Computed values

[DFT (r2SCAN)] IrCuAu (space group No. 129): 450 nm reflectance = 66 %, 550 nm reflectance = 70 %, 633 nm reflectance = 70 %, 650 nm reflectance = 71 %
[DFT (r2SCAN)] Ca3Ni4Al2 (space group No. 12): 450 nm reflectance = 53 %, 550 nm reflectance = 53 %, 633 nm reflectance = 58 %, 650 nm reflectance = 59 %